DFT results

We ran r²SCAN on Ca2CuGe in P21/m and found that its bulk modulus is 42 GPa.